Crystal; Symmetry; Theory; Result
CsAu2Cl2I; P21/m, No. 11; r²SCAN; "cell volume 382.8 Å³; number of atoms in the cell 12"
Cs2AgF5; P4/mmm; r²SCAN; "cell volume 178.7 Å³; number of atoms in the cell 8"
Ga3AsSb2; P63mc; r²SCAN; cell volume (Z = 2) 321.7 Å³
MgHgTe2; Amm2; LDA; "cell volume 1065 Å³; number of formula units Z 8"
TiNb5NiPt; Pmm2, No. 25; r²SCAN; "cell volume (8 atoms) 132.5 Å³; volume per atom 16.57 Å³"
Mg2Mn4As3; P4/nmm, No. 129; r²SCAN; "cell volume 304.9 Å³; number of atoms in the cell 18"
W4TcP5; Amm2; PBEsol; cell volume (Z = 2) 282.6 Å³
Fe2Ni2Ir; C2/m; r²SCAN; cell volume (40 atoms) 481.6 Å³
InAlAsSb; P2221, No. 17; PET-MAD-S 1.6 (machine-learned potential); "cell volume 229.6 Å³; number of atoms in the cell 8"
Zr2AgIn; Cmmm, No. 65; PBEsol; "cell volume 161.0 Å³; number of formula units Z 2"
Al2GeTe; Pna21; HSE06; "cell volume 428.6 Å³; number of atoms in the cell 16"
YPd2Al; P63/mmc; r²SCAN; "cell volume 149.6 Å³; number of formula units Z 2"
Ti3C; Immm; LDA; cell volume (Z = 2) 110.8 Å³
PdPtSi2; P4mm; SOGGA; "cell volume 55.84 Å³; number of formula units Z 1"
HgF2; P-3m1, No. 164; r2SCAN+rVV10; "cell volume 42.06 Å³; number of formula units Z 1"
CuAlTeSe; Cc, No. 9; HSEsol; "cell volume 382.4 Å³; number of formula units Z 4; volume per atom 23.90 Å³"